DFT results

ScNiPt6 (Fm-3m) / DFT (r2SCAN) / cell volume (Z = 4): 482.2 Å³
CeOsGe3 (I4mm) / DFT (r2SCAN) / cell volume V: 197.5 Å³ / number of atoms in the cell: 10